First-principles data

TaZrW2C4 in P2/m
functional: HSE
formation enthalpy: -0.36 eV/atom

ordered Cs0.5Li0.5LaO2 in No. 63
functional: r²SCAN
bandgap pressure coefficient αP: -20.7 meV/GPa
calculated band gap volume deformation potential: 1.63 eV
calculated hydrostatic deformation potential of the lowest direct gap (dE/d ln V): 1.57 eV
modulus of hydrostatic compression: 78.7 GPa

Ba2Ag3AlGe4 in P-4m2
functional: r²SCAN
volume per atom: 22.9 Å³/atom

AlScMg12Li2O16 in No. 166
functional: r2SCAN+rVV10
orientation-averaged dn/dp: -0.93 10⁻³ per GPa
max. stress optical coefficient (SOC): 2.42 per TPa
maximum acousto-optical figure of merit n⁶p²/(ρv³) for longitudinal sound waves: 0.26 10⁻¹⁵ s³/kg
maximum n⁷p²/(ρv) for Brillouin scattering: 0 10⁻⁹ m² s/kg

RhRuMnHf in No. 216
functional: r²SCAN
shortest Hf–Rh distance: 2.72 Å
shortest Hf–Ru distance: 2.72 Å
shortest Mn–Ru distance: 2.72 Å

CeRu4As12 in Im-3
functional: r²SCAN
highest spin moment in any atom-centred sphere: 0.82 Bohr magnetons

Ca2SnO4 in Pbam, interstitial Sn
functional: DD-RSH-CAM
remark: further charges may be stable
zero-phonon line energy E_ZPL for capture of a hole by the defect with charge +3: 3.63 eV
E_rel (h⁺ capture at q = +3): 1.95 eV
average phonon energy for hole capture in charge state +3: 53 meV
lower limit of the Huang-Rhys parameter for hole capture at q = +3: 36.9
classical hole capture barrier (q = +3): 0.36 eV
free-to-bound emission peak (radiative hole capture, initial q = +3): 1.68 eV

Hf3O3N2 in No. 8, substitutional S impurity at the N site (S_N), Wyckoff site 2a, (x, y, z) = (0.82, 0, 0.06), atomic chemical potentials minimizing the defect formation energy
functional: r2SCAN with HSE06 band edges
defect formation energy at the valence band maximum (q = 0): 2.77 eV
defect formation energy at the valence band maximum (q = -1): 6.72 eV
defect formation energy at the valence band maximum (q = -2): 10.91 eV
defect formation energy at the valence band maximum (q = -3): 15.45 eV

InGa3O6 in Cm
functional: r2SCANh
high-frequency dielectric constant ε∞: 3.67
lowest optical phonon frequency at Γ: 91 cm^-1
highest optical phonon frequency for q → 0 including the nonanalytic term: 796 cm^-1

wurtzite ZnO in P63mc, vacancy of Zn next to interstitial H
functional: HSE
E_bind (Fermi level at the valence band maximum, positive means attraction): 1.42 eV
E_bind (Fermi level in the middle of the gap, positive means attraction): 2.71 eV
E_bind (Fermi level at the conduction band minimum, positive means attraction): 2.71 eV
E_bind (neutral pair from neutral constituents, positive means attraction): 4.06 eV

Al2SiS in I-42d, -2% uniaxial strain along [100]
functional: r²SCAN
lowest q = 0 optical phonon frequency ν_opt (minus sign if imaginary): 127.0 cm^-1
direction-averaged lattice contribution to the thermal conductivity at room temperature: 24.72 W/(m·K)
basal-plane (⊥ c) lattice thermal conductivity at room temperature: 24.89 W/(m·K)
lattice thermal conductivity κL along c at room temperature: 24.37 W/(m·K)
mean phonon thermal conductivity κph at room temperature, excluding phonon-isotope scattering: 24.90 W/(m·K)

Co3RuNb2 in No. 166, under biaxial strain of +3% in the (0001) plane
functional: r²SCAN
average DOS within approximately ±0.2 eV of the Fermi level: 1.511 states/eV per atom
average in-plane normal stress (+ tensile, − compressive): 11.58 GPa

Si(110)/Zr2Si interface, with segregated Mg
functional: r2SCAN with HSE06 band edges
remark: this method failed its lab check
Schottky barrier height for electrons: 0.30 eV
Schottky barrier height for holes: 0.82 eV

monoclinic niobium ditelluride
functional: r2SCAN+rVV10
elastic stiffness constant C44: 31.4 GPa
elastic stiffness constant C55: 21.6 GPa
elastic stiffness constant C66: 33.8 GPa
elastic stiffness constant C15: 2.1 GPa
elastic stiffness constant C25: 6.4 GPa
elastic stiffness constant C35: 23.2 GPa

La6GeP2Se3 in C2/m
functional: r2SCAN+rVV10
bulk resistivity times mean free path along the axis where the product is largest: 28.0 ×10⁻¹⁶ Ω m²

TeSe3O8 in C2
functional: MACE-MPA-0 (machine-learned potential)
formation enthalpy: -0.93 eV/atom

Cu2MnSnTeSe3 in Cm
functional: r2SCAN+rVV10
DOS effective mass md* of the conduction band: 0.098 m_e
effective conduction band density of states (300 K): 7.6e+17 cm^-3
energy difference from the first conduction band to the next with the same spin: 1.13 eV
hole effective mass mh*: 0.85 m_e
density of states effective mass of holes: 1.4 m_e
effective density of states in the valence band at room temperature: 4e+19 cm^-3

GaPdY2 in No. 11, (001) surface, Y termination above Pd
functional: r²SCAN
electron work function: 2.73 eV

Ga2MgSiAs4 in No. 121
functional: HSE
magnetic moment per atom: 0.00 μB per atom

AlGaInSb3 in No. 44, substitutional Si impurity at the Ga site (Si_Ga), defect formation energy minimized over growth conditions
functional: r2SCAN+rVV10 with HSE06 band edges
defect formation energy at the valence band maximum (q = +1): 0.36 eV
defect formation energy at the valence band maximum (q = 0): 1.30 eV
defect formation energy at the valence band maximum (q = -1): 2.54 eV

Mg2Rh5SiB2 in P4/mbm
functional: r²SCAN
volume per atom: 12.4 Å³/atom

Ru3Mn in No. 59, under biaxial strain of -2.4% in the (001) plane
functional: r²SCAN
lattice parameter a: 4.083 Å
cell length b: 5.192 Å
c-axis length: 4.698 Å
ρ: 11.94 g/cm³
average nearest-neighbour interatomic distance: 2.529 Å
shortest Mn–neighbor distance in the first coordination shell: 2.519 Å

Co5YP3 in No. 62
functional: r²SCAN
Vzz at the Y nucleus: -1.73 ×10²¹ V/m²
Y quadrupolar asymmetry parameter ηQ: 0.81

PuZnCd2O6 in No. 146
functional: r²SCAN
electron effective mass m*: 36.00 m_e